Simulation summary

[DFT-r2SCAN] Sc5MgCu4 (space group P4/m): volume of the conventional unit cell (Z = 1) = 185.3 Å³, volume per atom = 18.53 Å³
[r2SCAN+rVV10] cubic calcium scandate (space group Fd-3m, cubic): volume of the unit cell (56 atoms) = 739.2 Å³
[r2SCAN+U+rVV10] orthorhombic MoBr2Cl (space group Pmmn, orthorhombic): unit cell volume (16 atoms) = 457.0 Å³
[RPBE] orthorhombic Ba2SmInTe5 (space group Cmc21, orthorhombic): unit cell volume (Z = 4) = 1435 Å³, volume per atom = 39.85 Å³